{"compound": "InB₃N₄", "space_group": "Amm2", "system": "+1.5% biaxial strain in the (010) plane", "method": "TPSS", "remark": "doubtful", "mean electron effective mass [electron masses]": 0.32}
{"compound": "Zr₂Si on top of diamond(110)", "method": "r²SCAN", "interface energy [J/m²]": 3.40}
{"compound": "XeCl₂", "space_group": "I4/mmm", "method": "GLLB-SC", "remark": "doubtful", "mean electron effective mass [electron masses]": 1.54}
{"compound": "Fm-3m Ag(110) on Pn-3m Ag2O(110)", "method": "r2SCAN+rVV10", "shortest distance across [Å]": 2.26, "interface dipole [eV]": -0.825}